DFT results

formula, symmetry, method, result
monoclinic CsNiPaTe3, "P21/m, no. 11", r2SCAN+rVV10, formation energy relative to the convex hull 47 meV/atom; cohesive energy of the solid 4.27 eV atom⁻¹; DOS at EF 0.34 per eV per atom; γ_band 4.80 mJ/(mol K²); mass per unit volume 6.50 g cm⁻³; energy of formation including the spin-orbit interaction -0.933 eV atom⁻¹
hexagonal LaMg5, "P6/mmm, no. 191", DFT-r2SCAN, formation energy relative to the convex hull 35 meV/atom; cohesive energy of the solid 2.16 eV atom⁻¹; DOS at EF 0.52 per eV per atom; γ_band 7.38 mJ/(mol K²); mass per unit volume 2.74 g cm⁻³
orthorhombic Fe2IrPt6, "Fmmm, no. 69", DFT-r2SCAN, formation energy relative to the convex hull 40 meV/atom; cohesive energy of the solid 5.84 eV atom⁻¹; DOS at EF 0.67 per eV per atom; γ_band 14.13 mJ/(mol K²); mass per unit volume 18.61 g cm⁻³; energy of formation including the spin-orbit interaction -0.210 eV atom⁻¹
monoclinic HfTi5N6, "C2/m, no. 12", DFT-r2SCAN, formation energy relative to the convex hull 21 meV/atom; cohesive energy of the solid 6.79 eV atom⁻¹; DOS at EF 0.41 per eV per atom; γ_band 11.5 mJ/(mol K²); mass per unit volume 7.03 g cm⁻³; energy of formation including the spin-orbit interaction -1.917 eV atom⁻¹
orthorhombic HoZn3, "Pnma, no. 62", DFT-r2SCAN, formation energy relative to the convex hull 0.0 meV/atom; DOS at EF 0.41 per eV per atom; γ_band 3.84 mJ/(mol K²); mass per unit volume 8.47 g cm⁻³
Pd12Sn3Si, P4/mmm, DFT-r2SCAN, formation energy relative to the convex hull 60 meV/atom; cohesive energy of the solid 4.45 eV atom⁻¹; DOS at EF 0.23 per eV per atom; γ_band 8.8 mJ/(mol K²); mass per unit volume 11.08 g cm⁻³; energy of formation including the spin-orbit interaction -0.463 eV atom⁻¹
monoclinic Y6C2AsSe3, "C2/m, no. 12", DFT-r2SCAN, formation energy relative to the convex hull 15 meV/atom; cohesive energy of the solid 5.79 eV atom⁻¹; DOS at EF 0.18 per eV per atom; γ_band 5.0 mJ/(mol K²); mass per unit volume 5.56 g cm⁻³
tetragonal Zr4NiGa, "I422, no. 97", DFT-r2SCAN, formation energy relative to the convex hull 41 meV/atom; cohesive energy of the solid 5.42 eV atom⁻¹; DOS at EF 1.13 per eV per atom; γ_band 15.90 mJ/(mol K²); mass per unit volume 7.07 g cm⁻³
orthorhombic EuPdSn, "Pnma, no. 62", DFT-r2SCAN, formation energy relative to the convex hull 0.0 meV/atom; cohesive energy of the solid 4.04 eV atom⁻¹; DOS at EF 0.66 per eV per atom; γ_band 4.65 mJ/(mol K²); mass per unit volume 8.81 g cm⁻³; energy of formation including the spin-orbit interaction -0.861 eV atom⁻¹
trigonal GdRhI, "P-3m1, no. 164", r2SCAN+rVV10, formation energy relative to the convex hull 10 meV/atom; cohesive energy of the solid 4.98 eV atom⁻¹; DOS at EF 0.11 per eV per atom; γ_band 0.78 mJ/(mol K²); mass per unit volume 7.35 g cm⁻³; energy of formation including the spin-orbit interaction -1.116 eV atom⁻¹
hexagonal TaFeB4, "P6/mmm, no. 191", DFT-r2SCAN, formation energy relative to the convex hull 133 meV/atom; cohesive energy of the solid 6.59 eV atom⁻¹; DOS at EF 0.20 per eV per atom; γ_band 2.82 mJ/(mol K²); mass per unit volume 9.07 g cm⁻³; energy of formation including the spin-orbit interaction -0.356 eV atom⁻¹
orthorhombic Ho3ReB7, "Cmcm, no. 63", DFT-r2SCAN, formation energy relative to the convex hull 0.0 meV/atom; DOS at EF 0.30 per eV per atom; γ_band 7.9 mJ/(mol K²); mass per unit volume 9.79 g cm⁻³; total magnetic moment without the 4f contribution 0.24 μB per formula unit
cubic Ru2GaSn, "Fm-3m, no. 225", DFT-r2SCAN, formation energy relative to the convex hull 20 meV/atom; cohesive energy of the solid 4.88 eV atom⁻¹; DOS at EF 0.31 per eV per atom; γ_band 2.92 mJ/(mol K²); mass per unit volume 10.84 g cm⁻³; energy of formation including the spin-orbit interaction -0.203 eV atom⁻¹
hexagonal Zr3Nb2Ga3, "P63/mcm, no. 193", DFT-r2SCAN, formation energy relative to the convex hull 0.0 meV/atom; cohesive energy of the solid 5.38 eV atom⁻¹; DOS at EF 0.45 per eV per atom; γ_band 8.56 mJ/(mol K²); mass per unit volume 7.35 g cm⁻³
orthorhombic Mo3Rh5, "Amm2, no. 38", DFT-r2SCAN, formation energy relative to the convex hull 23 meV/atom; cohesive energy of the solid 5.73 eV atom⁻¹; DOS at EF 0.82 per eV per atom; γ_band 15.44 mJ/(mol K²); mass per unit volume 11.69 g cm⁻³
monoclinic AuRh2Te4, "C2/m, no. 12", DFT-r2SCAN, formation energy relative to the convex hull 110 meV/atom; cohesive energy of the solid 3.63 eV atom⁻¹; DOS at EF 0.36 per eV per atom; γ_band 5.95 mJ/(mol K²); mass per unit volume 8.91 g cm⁻³; energy of formation including the spin-orbit interaction -0.284 eV atom⁻¹
triclinic GaAlBi, "P-1, no. 2", DFT-r2SCAN, formation energy relative to the convex hull 157 meV/atom; cohesive energy of the solid 2.76 eV atom⁻¹; DOS at EF 0.37 per eV per atom; γ_band 2.64 mJ/(mol K²); mass per unit volume 7.10 g cm⁻³; energy of formation including the spin-orbit interaction 0.157 eV atom⁻¹
orthorhombic SrCaAuSi3, "Fmmm, no. 69", DFT-r2SCAN, formation energy relative to the convex hull 11 meV/atom; cohesive energy of the solid 4.23 eV atom⁻¹; DOS at EF 0.12 per eV per atom; γ_band 1.74 mJ/(mol K²); mass per unit volume 5.04 g cm⁻³; energy of formation including the spin-orbit interaction -0.692 eV atom⁻¹
NbRhZn2, F-43m, DFT-r2SCAN, formation energy relative to the convex hull 85 meV/atom; cohesive energy of the solid 4.03 eV atom⁻¹; DOS at EF 0.07 per eV per atom; γ_band 0.64 mJ/(mol K²); mass per unit volume 9.25 g cm⁻³
orthorhombic Ca2Mg3In5, "Ibam, no. 72", DFT-r2SCAN, formation energy relative to the convex hull 101 meV/atom; cohesive energy of the solid 2.43 eV atom⁻¹; DOS at EF 0.27 per eV per atom; γ_band 6.3 mJ/(mol K²); mass per unit volume 4.54 g cm⁻³
hexagonal Zr2BiSb, "P63/mmc, no. 194", r2SCAN+rVV10, formation energy relative to the convex hull 39 meV/atom; cohesive energy of the solid 4.97 eV atom⁻¹; DOS at EF 0.37 per eV per atom; γ_band 3.44 mJ/(mol K²); mass per unit volume 8.36 g cm⁻³; energy of formation including the spin-orbit interaction -0.634 eV atom⁻¹
Ag15In4Al, P4/mmm, DFT-r2SCAN, formation energy relative to the convex hull 20 meV/atom; cohesive energy of the solid 2.85 eV atom⁻¹; DOS at EF 0.26 per eV per atom; γ_band 12.4 mJ/(mol K²); mass per unit volume 9.70 g cm⁻³
monoclinic Cs3InPu2Br9, "C2/m, no. 12", r2SCAN+rVV10, formation energy relative to the convex hull 95 meV/atom; cohesive energy of the solid 3.52 eV atom⁻¹; DOS at EF 0.45 per eV per atom; γ_band 15.8 mJ/(mol K²); mass per unit volume 4.65 g cm⁻³; energy of formation including the spin-orbit interaction -1.769 eV atom⁻¹
orthorhombic Mg5Ag6Ga, "Immm, no. 71", DFT-r2SCAN, formation energy relative to the convex hull 3 meV/atom; cohesive energy of the solid 2.56 eV atom⁻¹; DOS at EF 0.26 per eV per atom; γ_band 7.3 mJ/(mol K²); mass per unit volume 6.56 g cm⁻³